Computed values

Compound & Symmetry & Functional & Vibrational free energy (50 K) [meV/atom] & Vibrational free energy (100 K) [meV/atom] & Vibrational free energy (200 K) [meV/atom] & Vibrational free energy (298 K) [meV/atom] & Vibrational free energy (600 K) [meV/atom] & Vibrational free energy (1000 K) [meV/atom] \\
\hline
tetragonal SrMg₁₄NiO₁₆ & P4/mmm & r2SCAN+U & 68 & 67 & 61 & 48 & -28 & -184 \\
BaAg2SiSe4 & I222 & r2SCAN+rVV10 & 25 & 18 & -10 & -48 & -209 & -482 \\
orthorhombic Sm₂ThS₅ & Pnma & r²SCAN & 33 & 29 & 11 & -18 & -150 & -383 \\
monoclinic FrClF₄ & C2/c & r²SCAN & 38 & 31 & 7 & -27 & -171 & -420 \\
orthorhombic Sm₃RuO₇ & Amm2 & r²SCAN & 59 & 57 & 46 & 27 & -68 & -251 \\
chalcopyrite copper gallium telluride & - & r2SCAN+rVV10 & 24 & 18 & -6 & -42 & -196 & -460 \\
cubic Ba₂CaCrO₆ & Fm-3m & r²SCAN & 53 & 51 & 38 & 16 & -89 & -285 \\
orthorhombic nickel diantimonide (NiSb₂) & Pnnm & r²SCAN & 27 & 23 & 2 & -30 & -171 & -419 \\
monoclinic Mg₅ZnO₆ & C2/m & r²SCAN & 70 & 70 & 65 & 53 & -19 & -170 \\
triclinic lanthanum disilicate (La₂Si₂O₇) & P1 & r²SCAN & 79 & 78 & 69 & 53 & -28 & -189 \\
cubic magnesium orthosilicate (Mg₂SiO₄) & Fd-3m & r²SCAN & 89 & 89 & 85 & 76 & 17 & -114 \\
Ba2GeP2 & P21/c & r2SCAN+rVV10 & 28 & 23 & 0.0 & -33 & -179 & -432 \\
triclinic Ba₂CrN₃ & P-1 & r²SCAN & 58 & 55 & 41 & 18 & -88 & -286 \\
monoclinic LaV₃O₉ & P2₁/m & r²SCAN & 74 & 73 & 63 & 46 & -40 & -209 \\
monoclinic Ba₂GeSe₄ & P2₁/m & r2SCAN+rVV10 & 21 & 14 & -14 & -53 & -218 & -497 \\
rock-salt yttrium monoselenide & - & r²SCAN & 24 & 19 & -4 & -38 & -188 & -446 \\
tetragonal YZnSbO & P4/nmm & r²SCAN & 35 & 31 & 11 & -19 & -153 & -389 \\
rhombohedral CeB₂C & R-3m & r²SCAN & 91 & 90 & 83 & 70 & -2 & -149 \\
monoclinic Zn₄(P₂S₆)₃ & C2/m & r2SCAN+rVV10 & 50 & 47 & 32 & 8 & -103 & -308 \\
tetragonal CuCd₂GaTe₄ & I-42m & r2SCAN+rVV10 & 20 & 13 & -16 & -56 & -223 & -505 \\
monoclinic Tl₃Ca₂USe₆ & C2/m & r2SCAN+rVV10 & 19 & 11 & -19 & -61 & -232 & -520 \\
ScHBrCl & P63mc & r2SCAN+rVV10 & 78 & 76 & 63 & 43 & -54 & -235 \\
triclinic V₂Si₄O₁₁ & P-1 & r2SCAN+U & 95 & 94 & 88 & 76 & 9 & -131 \\
trigonal Y₂ScN₃ & P-3m1 & r²SCAN & 59 & 58 & 49 & 33 & -55 & -228 \\